r2SCAN+rVV10 and r2SCAN predicts that K2 P2 S7 Sm1 in C2, No. 5 has a mean longitudinal optical phonon energy of 23 meV.